trigonal KFeSiO$_{4}$ in P31c, no. 159 / HSE06 (on a learned potential's structures, which DFT didn't relax again where its forces were small, with any size correction from that potential's own relaxations, and in HSE06's lattice) / migration barrier for interstitial Cu along the easiest path, by HSE06: 0.861 eV